{"formula": "ZnMnCr4S8", "sg": "F-43m", "xc": "DFT (r2SCAN)", "lead of parallel spins over the best other order [meV per magnetic atom]": -3}
{"formula": "ZnNiSb₂O₅", "sg": "P1̄, #2", "xc": "r²SCAN+U+rVV10", "lead of parallel spins over the best other order [meV per magnetic atom]": -3}